Computed values

* Ca3NSb (space group Pm-3m): PBEsol cell volume (Z = 1) 110.7 Å³